Crystal & Space group & Method & Result \\
\hline
GaCu2DySr2O7 & Ima2 & DFT-r2SCAN & net moment without 4f moments 0.00 μB per formula unit \\
Tb4FeGa6Ge6 & Im-3m & DFT-r2SCAN & net moment without 4f moments 0.00 μB per formula unit \\
NiTb3Ge2 & Pnma & DFT-r2SCAN & net moment without 4f moments 0.89 μB per formula unit; magnetisation without 4f moments 0.077 T; spin polarisation at Fermi level percent without 4f moments 21 \\